| Formula | Space group | Functional | Remark | Result |
|---|---|---|---|---|
| MoPdAg₂ | No. 10 | DFT (r2SCAN) | - | ΔE vs. competing phases 33 meV atom⁻¹; cohesive energy 3.89 eV/atom; density of states at the Fermi energy 0.37 per eV per atom |
| CuCoF₈ | No. 15 | DFT (r2SCAN) | - | ΔE vs. competing phases 90 meV atom⁻¹ |
| SrW₂O₇ | No. 2 | DFT (r2SCAN) | - | ΔE vs. competing phases 31 meV atom⁻¹; cohesive energy 6.39 eV/atom |
| Pb₇PdAl₁₆Se₁₆S₁₆ | No. 3 | HSEsol | with spin-orbit coupling | ΔE vs. competing phases 44 meV atom⁻¹ |
| PoS2 | P-3m1 | HSE06+D3 | with spin-orbit coupling | ΔE vs. competing phases 115 meV atom⁻¹ |
| KSc₃S₅ | No. 62 | r2SCAN+rVV10 | - | ΔE vs. competing phases 39 meV atom⁻¹ |
| Ac₂Ti₂O₇ | No. 36 | DFT (r2SCAN) | - | ΔE vs. competing phases -23 meV atom⁻¹ |
| AuScO₂ | No. 166 | r2SCAN+rVV10 | with spin-orbit coupling | ΔE vs. competing phases 43 meV atom⁻¹ |
| InGeSb | No. 143 | r2SCAN+rVV10 | - | ΔE vs. competing phases 67 meV atom⁻¹; cohesive energy 3.23 eV/atom; density of states at the Fermi energy 0.10 per eV per atom |
| Nb₂CBi₂ | No. 166 | DFT (r2SCAN) | with spin-orbit coupling | ΔE vs. competing phases 56 meV atom⁻¹ |
| Y₂CS | No. 194 | hybrid DFT (HSE06) | - | ΔE vs. competing phases 26 meV atom⁻¹ |
| CuTiSbS₄ | No. 122 | r2SCAN+rVV10 | - | ΔE vs. competing phases 12 meV atom⁻¹; cohesive energy 4.29 eV/atom |
| V₂O₅ | No. 216 | r2SCAN+rVV10 | - | ΔE vs. competing phases 288 meV atom⁻¹ |
| Sr₅VSb₄ | No. 1 | DFT (r2SCAN) | - | ΔE vs. competing phases 45 meV atom⁻¹; cohesive energy 3.47 eV/atom; density of states at the Fermi energy 0.17 per eV per atom |
| Mn₂FeOsO₆ | No. 146 | r2SCAN+U | with spin-orbit coupling | ΔE vs. competing phases 42 meV atom⁻¹ |